{"formula": "Cd6ZnSe7", "sg": "#160", "xc": "DFT-r2SCAN", "volume of the conventional unit cell (hexagonal axes, 42 atoms) [Å³]": 1174}
{"formula": "Cd4Zn3Te7", "sg": "#160", "xc": "Stillinger-Weber (force field)", "volume of the conventional unit cell (hexagonal axes, 42 atoms) [Å³]": 1319, "volume per atom [Å³]": 31.41}